* RhRuF6 in R-3: r²SCAN Neel temperature 3.4 K, mean field temperature 4.6 K, Curie Weiss temperature 1.1 K, magnon bandwidth 4.4 meV, fastest magnon speed 1.0 km/s, slowest magnon speed 0.81 km/s
* ScTiZnGa in F-43m, #216: r²SCAN states at the Fermi level 0.39 per eV per atom